We ran OFR2 on tetragonal GaAuMg6 in I4/mmm and found that its density of states within about 0.2 eV of the Fermi energy is 0.339 states/eV per atom.

When Mg4NCl5 in C2/m is calculated with r2SCAN+rVV10 shifted to the HSE06 gap, the static index of refraction (electronic only) is 1.83, the ε∞ is 3.36, the real part of the complex refractive index at 589 nm is 1.86, the Δn(λ → ∞) is 0.017, the double refraction for 589 nm light is 0.019 and the Abbe number is 40.

When CaIrZnGe in R3m is calculated with DFT-r2SCAN, the interband ε2 at 3 eV is 5.7 and the interband ε2 at 5 eV is 6.2.

When Fm-3m Cu(100) on P42/nmc HfO2(001) is calculated with r2SCAN+rVV10 (remark: this method failed a lab check: work of separation), the W_sep is 1.08 J/m².

We ran DFT-PBEsol on trigonal In3RhPd2 in P-3m1 and found that its elastic stiffness coefficient c33 is 244.2 GPa, its elastic stiffness coefficient c44 is 27.88 GPa, its ν_VRH is 0.406, its polycrystalline P-wave velocity is 4.194 km/s, its shear sound speed (polycrystalline) is 1.671 km/s and its θD^el is 220.0 K.

We ran r2SCAN+rVV10 on triclinic CdC2O2N2H6I2 in P-1 and found that its nitrogen 2p occupation number per atom is 4.1, its VBM-referenced center of mass of the occupied N 2p partial DOS is -6.31 eV, its hydrogen 1s occupation number per atom is 0.6, its VBM-referenced center of mass of the occupied H 1s partial DOS is -7.88 eV, its iodine 5p occupation number per atom is 5.6 and its VBM-referenced center of mass of the occupied I 5p partial DOS is -1.27 eV.

We ran PBEsol+D3(BJ) on Al2Sn4O11 in P-1 (remark: doubtful: it includes the strain energy of another functional's geometry) and found that its formation energy per atom is -2.1 eV/atom.

When MgZn2P2 in C2/m is calculated with DFT-HSE06, the calculated energy gap is 1.2 eV.

We ran DFT-r2SCAN on a dilute Sr solute on Mo's site in MoN in P63/mmc (remark: with a chemical potential of 0.0 eV for the replaced atom) and found that its solution energy relative to the elemental solute is 1.23 eV.

When cubic Pu3KRb4O12 in Im-3m is calculated with DFT-r2SCAN, the total spin mag. moment incl. SO coupling is 2.76 μB per formula unit.

We ran DFT-r2SCAN on the 155Gd Mössbauer spectrum of CaGd2B10O19 in C2 and found that its Gd isomer shift relative to the SmPd3 source is 0.64 mm/s, its quadrupole coupling eQV_zz at the Gd site is -6.67 mm/s, its main component Vzz of the EFG tensor at Gd is -15.2 ×10²¹ V/m² and its gadolinium electric field gradient (EFG) asymmetry parameter is 0.40.

We ran r2SCAN+rVV10 on Cs3Ge2Cl9 in P3m1 and found that its formation energy relative to the convex hull is 0.0 meV atom⁻¹, its E_coh is 3.29 eV/atom and its mass density is 3.49 g/cm^3.

We ran r2SCAN+rVV10 on tetragonal ReCs2I2Br4 in I4/mmm and found that its calculated direct band gap is 1.83 eV and its bandgap calculated with spin–orbit coupling (SOC) is 1.45 eV.

When orthorhombic SnSiP3 in Pnma is calculated with r2SCAN + SOC (remark: The undoped crystal's own electrons and holes change the coefficient by 10 μV/K or more up to 10²¹ per cm³ at 300 K, up to 10²¹ at 600 K and up to 10²¹ at 900 K, and the second set's often at heavier doping and lower temperature too. Those values, of which some even have their sign reversed, hang on the overlap, and on giving electrons and holes the same relaxation time. r2SCAN can close a real gap. HSE06 gives these bands no gap), the intrinsic thermopower at 300 K is -1 uV/K, the intrinsic thermopower at 600 K is -2 uV/K and the intrinsic thermopower at 900 K is -4 uV/K.

When IrPt2Ag in R-3m is calculated with DFT-r2SCAN, the unscreened Drude plasma frequency ħω_p is 5.92 eV, the minimum principal-axis bare plasma energy ħω_p,min is 3.92 eV, the −ε1/ε2 at 633 nm is 0.73, the total solar absorptance of an opaque surface is 23 %, the daylight transmittance of a 10 nm film is 18 % and the bandwidth of hyperbolic dispersion is 0.00 eV.

We ran DFT-r2SCAN on triclinic NH4Ge3O8B in P-1 and found that its shear modulus of elasticity is 23.5 GPa, its Young's modulus of elasticity is 61.4 GPa, its Poisson's coefficient ν is 0.31, its mass density is 3.44 g/cm^3, its bulk modulus (K) is 46.2 GPa and its Ranganathan–Ostoja-Starzewski anisotropy index is 3.5.

When orthorhombic ZnCaSrSb2 in Cmc2_1 is calculated with r2SCAN + SOC, the energy separation between the VBM and the split-off band is 0.62 eV, the valence-band spin-splitting energy is 23 meV, the valence-band linear Rashba/Dresselhaus spin-splitting coefficient is 0.44 eV Å, the conduction-electron spin splitting is 0.00 meV and the spin-splitting parameter α of the conduction band is 0.20 eV Å.

We ran GW (G₀W₀@r2SCAN) on tetragonal TaSmNaKO5 in P4/nmm (remark: 4f levels left out) and found that its calculated energy gap is 5.8 eV.

When the (100) surface plane of tetragonal AlYLa2Br3 in P4/mmm is calculated with RPBE, the RPBE adsorption energy of H is -0.18 eV.

We ran DFT-r2SCAN on the (100) surface plane of tetragonal ordered Ba0.5Ca1.5Zn in P4mm (terminated by a half layer of Ca2Zn, with BaCaZn beneath) and found that its surface energy per unit area is 0.7 J/m².

When Rh8In in I4/mmm is calculated with DFT-r2SCAN, the color coordinate L* is 89, the CIE 1976 a* coordinate is 1, the CIELAB b* is 1 and the C* (CIELAB color) is 2.

When cubic TaYMgSrO6 in F-43m (fixed BaMgYTaO6 cell) is calculated with sX-LDA, the calculated energy gap is 4.4 eV.

When Tl4SeS in R-3m is calculated with DFT-r2SCAN (remark: doubtful: the gap is so narrow that the bands may be crossed or inverted), the calculated Eg (direct) is 0.530 eV.

We ran HSE06 + SOC on free holes in hexagonal CuCaAs in P6_3/mmc and found that its thermoelectric power at 900 K and a carrier density of 1e+18 cm⁻³ is 158 uV/K, its thermoelectric power at 900 K and a carrier density of 1e+19 cm⁻³ is 246 uV/K and its thermoelectric power at 900 K and a carrier density of 1e+20 cm⁻³ is 146 uV/K.

When triclinic Ti5Cr5La8Ca2O30 in P-1 is calculated with r2SCAN+U, the formation energy per atom is -3.4 eV/atom.

When tetragonal Ti2SrSb2O in P4/mmm is calculated with DFT-r2SCAN, the nearest-neighbour Ti–O distance is 2.04 Å, the nearest-neighbour Ti–Sb distance is 2.88 Å and the nearest-neighbour Sr–Sb distance is 3.49 Å.

We ran r2SCAN+rVV10 shifted to the HSE06 gap on orthorhombic Au2Se3O10 in Cmc2_1 and found that its static index of refraction (electronic only) is 2.07, its ε∞ is 4.27, its real part of the complex refractive index at 589 nm is 2.14, its Δn(λ → ∞) is 0.219, its double refraction for 589 nm light is 0.267 and its Abbe number is 17.

Experiment gives K3AlF6 (I41/a) a refractive index of 1.377 (at 589 nm). When delta-tripotassium hexafluoroaluminate (initial space group: Immm) is calculated with G0W0+BSE, the exciton binding energy (lowest direct state) is 1.741 eV and the BSE refractive index at 589 nm is 1.391.

When cubic InPdNiMg in F-43m is calculated with DFT-r2SCAN, the nickel 3d occupation number per atom is 9.0, the nickel 3d band centre (filled states only, Fermi level at zero) is -1.47 eV, the palladium 4d occupation number per atom is 9.5, the palladium 4d band centre (filled states only, Fermi level at zero) is -3.47 eV, the indium 5s occupation number per atom is 1.3 and the indium 5s band centre (filled states only, Fermi level at zero) is -6.47 eV.

When Co3GaGe2 in P6/mmm is calculated with r2SCAN, from the Fermi surface, the ⟨ωp⟩ is 3.19 eV.

When tetragonal Mo5Ta4Ti in P4/mmm is calculated with DFT-r2SCAN, the elastic constant C11 is 353 GPa, the elastic constant C12 is 157 GPa, the elastic constant C13 is 172 GPa, the elastic constant C33 is 332 GPa, the elastic constant C44 is 38.1 GPa and the elastic constant C66 is 50.4 GPa.

We ran HSE06+BSE on orthorhombic carbon bisulfide in Cmce (biaxially strained by +1.5% in the (010) plane) and found that its exciton binding energy (lowest direct state) is 2.925 eV and its lowest dipole-allowed exciton energy is 3.444 eV.